DFT results

LaPo (lanthanum polonide) (Fm-3m, #225) by r²SCAN+rVV10 → unit-cell volume (Z = 4) 288.7 Å³
Sc6Ga2N (Fm-3m) by r2SCAN → unit-cell volume 676.1 Å³, number of atoms in the cell 36
InGaO3 (R32) by SevenNet-0 (machine-learned potential) → unit-cell volume (hexagonal axes) 348.6 Å³, number of atoms in the cell 30, volume per atom 11.62 Å³
SrAl$_{2}$HfO$_{6}$ (P4/mmm, #123) by SevenNet-l3i5 (machine-learned potential) → unit-cell volume (Z = 1) 102.0 Å³